crystal & system & theory & initial-state component of the XPS chemical shift [eV] \\
\hline
pyrochlore Lu$_{2}$Ru$_{2}$O$_{7}$ & Ru 3d level, reference: ruthenium, in space group 194 & DFT-r2SCAN & 0.95 \\